First-principles data

tetragonal Ba2IrO4 in I41/acd
functional: DFT (r2SCAN)
states at Fermi level with spin-orbit coupling: 0.33 per eV per atom